First-principles data

r²SCAN, harmonic, at constant volume gives H2IrLu2 (space group I4/mmm) a harmonic heat capacity C_V at 298 K (r2SCAN) of 80.0 J/(mol K). DFT (PBEsol) predicts that KSnAs (space group P63mc) has a lowest optical-branch frequency at the BZ center (negative for an imaginary mode) of 33.91 cm-1, a directionally averaged linear coefficient of thermal expansion (CTE) at room temperature of 17.43 ppm/K, a linear thermal expansion coefficient perpendicular to the c axis at room temperature of 10.62 ppm/K, a c-axis coefficient of thermal expansion (CTE) at room temperature of 31.06 ppm/K, a thermodynamic Grüneisen parameter γ_th at room temperature of 1.108 and a constant-pressure heat capacity at room temperature of 73.74 J/(mol K). PET-OMAD-S (machine-learned potential) predicts that ordered Ba0.25Ca0.75S (space group Pm-3m) has a directionally averaged linear coefficient of thermal expansion (CTE) at room temperature of 15.16 ppm/K, a thermodynamic Grüneisen parameter γ_th at room temperature of 1.620, a constant-pressure heat capacity at room temperature of 48.14 J/(mol K) and an entropy at 298.15 K of 67.24 J/(mol K). DFT (PBEsol) predicts that HfSeSi (space group P4/nmm) has a lowest optical-branch frequency at the BZ center (negative for an imaginary mode) of 97.13 cm-1, a directionally averaged linear coefficient of thermal expansion (CTE) at room temperature of 8.965 ppm/K, a thermodynamic Grüneisen parameter γ_th at room temperature of 1.558, a constant-pressure heat capacity at room temperature of 69.03 J/(mol K) and an entropy at 298.15 K of 85.50 J/(mol K). DFT (PBEsol) gives CaO4W (space group I41/a) a directionally averaged linear coefficient of thermal expansion (CTE) at room temperature of 10.54 ppm/K, a thermodynamic Grüneisen parameter γ_th at room temperature of 1.050, a constant-pressure heat capacity at room temperature of 114.60 J/(mol K) and an entropy at 298.15 K of 129.96 J/(mol K). As measured, CaO4W (I41/a) has a linear thermal expansion coefficient of 14.1 10⁻⁶/K (scheelite, polycrystal, 298 to 1123 K, dilatometry), a Grüneisen parameter of 1.248 (tetragonal, 293 K, Hill average of measured adiabatic single-crystal elastic constants), a heat capacity of 110 J/(mol K) (tetragonal) and a standard entropy of 30.2 cal/(mol K) (scheelite, 298 K). PET-OMAD-S (machine-learned potential) gives ordered Mg2Sn0.75Si0.25 (space group Pm-3m) a directionally averaged linear coefficient of thermal expansion (CTE) at room temperature of 15.55 ppm/K, a thermodynamic Grüneisen parameter γ_th at room temperature of 1.237, a constant-pressure heat capacity at room temperature of 71.43 J/(mol K) and an entropy at 298.15 K of 99.57 J/(mol K). DFT (PBEsol) predicts that PTa (space group Fdd2) has a directionally averaged linear coefficient of thermal expansion (CTE) at room temperature of 4.987 ppm/K, a thermodynamic Grüneisen parameter γ_th at room temperature of 1.412, a constant-pressure heat capacity at room temperature of 43.30 J/(mol K) and an entropy at 298.15 K of 48.38 J/(mol K). DFT (PBEsol) predicts that NTi has a directionally averaged linear coefficient of thermal expansion (CTE) at room temperature of 6.707 ppm/K, a thermodynamic Grüneisen parameter γ_th at room temperature of 1.842, a constant-pressure heat capacity at room temperature of 37.36 J/(mol K) and an entropy at 298.15 K of 29.84 J/(mol K). In experiments on it, the linear thermal expansion coefficient is 9 10⁻⁶/K (rocksalt), the heat capacity is 37.07 J/(mol K) (rock-salt, 298 K) and the standard entropy is 7.24 cal/(mol K) (NaCl type, 298 K). PET-OMAD, anharmonic (SCPH), at 300 K, on a structure that the potential relaxed and DFT didn't predicts that GeZr (space group Cmcm) (temperature: 300) has a mean atomic volume at room temperature by SCPH with a machine-learned force field (MLFF) of 18.52 A^3/atom and a vibrational entropy at room temperature from SCPH with a machine-learning potential of 63.0 J/(mol K). PET-OMAD-S (machine-learned potential) gives Ga2BP3 (space group P3m1) an entropy at 298.15 K of 131.64 J/(mol K). DFT (PBEsol) predicts that rhombohedral F3Ga has an entropy at 298.15 K of 86.92 J/(mol K), a n_∞ (orientational average) of 1.531 and a Δn (n_e − n_o) of 0.010. In the lab, F3Ga (R-3c) shows a standard entropy of 96 J/(mol K) (298 K) and a refractive index of 1.457 (at 589 nm, only one index listed). DFT (PBEsol) predicts that LiSe2Tl (space group I-42d) has a lowest optical-branch frequency at the BZ center (negative for an imaginary mode) of 42.10 cm-1, a directionally averaged linear coefficient of thermal expansion (CTE) at room temperature of 7.663 ppm/K, a thermodynamic Grüneisen parameter γ_th at room temperature of 0.483, a constant-pressure heat capacity at room temperature of 93.16 J/(mol K) and an entropy at 298.15 K of 158.28 J/(mol K). PBEsol, harmonic predicts that Lu2O6Te (space group P42/mnm) has an edge ratio ν_high/ν_low of the lowest-frequency vibrational band gap calculated with PBEsol (1 if no gap opens) of 1.05, a PBEsol zero-point energy of 64.3 meV per atom and a vibrational contribution to the entropy at T = 298 K from DFT-PBEsol of 189.0 J/(mol K). DFT (PBEsol) gives B2 RhY a directionally averaged linear coefficient of thermal expansion (CTE) at room temperature of 9.503 ppm/K, a thermodynamic Grüneisen parameter γ_th at room temperature of 1.651, a constant-pressure heat capacity at room temperature of 49.52 J/(mol K) and an entropy at 298.15 K of 77.94 J/(mol K). PET-OMAD-S (machine-learned potential) predicts that CdSe3Zn2 (space group I-4m2) has a lowest optical-branch frequency at the BZ center (negative for an imaginary mode) of 48.31 cm-1, a directionally averaged linear coefficient of thermal expansion (CTE) at room temperature of 7.517 ppm/K, a thermodynamic Grüneisen parameter γ_th at room temperature of 0.795, a constant-pressure heat capacity at room temperature of 143.70 J/(mol K) and an entropy at 298.15 K of 232.62 J/(mol K). self-consistent phonons (a learned potential corrected by r²SCAN+rVV10, on DFT's structure as the potential relaxed it when warm) predicts that AlSiTe3 (space group P-31m) (temperature: 300) has a S_vib (300 K, SCPH, r2SCAN-corrected MLIP) of 181.0 J/(mol K) and a SCPH stabilisation temperature with a machine-learned force field corrected to the r2SCAN level of 0.0 K.